First-principles data

We ran r²SCAN+rVV10 on a hole trapped by its own lattice distortion in C10H14B2CdCl4N2O4 (No. 2) and found that its polaron stabilization energy is 0.83 eV, its level energy relative to the VBM (E − E_VBM) is 2.31 eV, its lattice deformation energy is 1.48 eV and its hopping energy barrier E_hop is 0.19 eV.
When N at the O position in NdB3O6 (neodymium metaborate) (No. 15) (site 8f at 0.11 0.11 0.71) is calculated with r²SCAN with HSE06 band edges, the E_ZPL (electron capture, initial charge 0) is 4.73 eV, the relaxation energy for electron capture in charge state 0 is 1.40 eV, the average vibrational quantum for electron capture by a centre of charge 0 is 96 meV, the luminescence band maximum for radiative capture of an electron by the defect with charge 0 is 3.33 eV and the luminescence band width at 300 K for capture of an electron by the defect with charge 0 is 0.88 eV.
We ran rev-vdW-DF2 on ZrSn2S2Se4 (No. 8) and found that its cell volume per atom is 25.2 Å³ per atom.
When the Ag-Zn-Al compound Ag3Zn3Al (No. 176) is calculated with r²SCAN, the Al quadrupolar coupling magnitude is 2.48 MHz and the highest NQR transition frequency for Al is 0.745 MHz.